First-principles data

Si4Ge3Sn (Amm2) | optB88-vdW | volume of the unit cell 377.8 Å³ | number of formula units Z 2